Crystal	Symmetry	Functional	Remark	Result
BaDy₂MnO₅	Pnma	r2SCAN+U	-	mean atoms-in-molecules (AIM) charge on Ba 1.53 e; mean atoms-in-molecules (AIM) charge on Dy 2.14 e; mean atoms-in-molecules (AIM) charge on Mn 1.40 e; mean atoms-in-molecules (AIM) charge on O -1.44 e
Fm-3m ScSe(100) on Pnma NdScO3(001)	-	r2SCAN+rVV10 with HSE06 band edges	this method failed a lab check: a barrier's change between two metals on one substrate; 4f levels left out	n-type Schottky barrier height 2.28 eV; p-type Schottky barrier height 3.84 eV